At the r2SCAN level, tetragonal Zr3Ru5Si2 in P4/mbm, #127 shows a unit cell volume of 315.8 Å³, a number of atoms in the cell of 20 and a volume per atom of 15.79 Å³.
At the PBEsol level, orthorhombic ZrNiGe2Si2 in F222, #22 shows a unit cell volume of 368.2 Å³, a number of formula units Z of 4 and a volume per atom of 15.34 Å³.
According to r2SCAN+rVV10, monoclinic KAgMg2Cl6 in C2/c, #15 has a conventional cell volume (Z = 4) of 1113 Å³.
At the PBE+D3(BJ) level, WTaS4 in R3m shows a unit cell volume (hexagonal axes) of 322.2 Å³ and a number of formula units Z of 3.
At the PBEsol level, cubic K3LiO2 in Pn-3m, #224 shows a unit cell volume of 225.5 Å³ and a number of formula units Z of 2.
According to vdW-DF-C09, orthorhombic CTe2 in Cmce, #64 has a unit cell volume (12 atoms) of 375.3 Å³ and a volume per atom of 31.28 Å³.
At the revTPSS level, trigonal TiHfCAs in P3m1, #156 shows a cell volume V of 58.10 Å³, a number of formula units Z of 1 and a volume per atom of 14.53 Å³.
According to r2SCAN, triclinic Zn4Ti3Ge3O16 in P1, #1 has a unit cell volume (Z = 1) of 273.0 Å³.
At the rMS-RPBEl level, cubic Cu3AsS4 in P-43m, #215 shows a volume of the unit cell of 148.9 Å³, a number of formula units Z of 1 and a volume per atom of 18.61 Å³.
At the LAK level, cubic Li3PSe4 in P-43m, #215 shows a volume of the conventional unit cell (8 atoms) of 248.0 Å³.
According to r2SCAN, cubic SmPd6In in Fm-3m, #225 has a cell volume of 537.3 Å³ and a number of formula units Z of 4.
At the r2SCAN level, AlCu in R-3m shows a unit cell volume (hexagonal axes, Z = 3) of 79.84 Å³.
At the PET-OMat-S (machine-learned potential) level, tetragonal CsKNa2Se2 in P4mm, #99 shows a unit cell volume of 195.7 Å³ and a number of formula units Z of 1.
At the SCAN+rVV10 level, rhombohedral GeCl3 in R-3, #148 shows a conventional cell volume (hexagonal axes) of 697.3 Å³, a number of formula units Z of 6 and a volume per atom of 29.05 Å³.
At the HSE06 level, orthorhombic ZnSiO3 in Cmme, #67 shows a cell volume of 280.4 Å³ and a number of formula units Z of 4.
At the PBEsol+U level, tetragonal SeMoO6 in P4/mmm, #123 shows a volume of the unit cell (Z = 1) of 102.8 Å³ and a volume per atom of 12.85 Å³.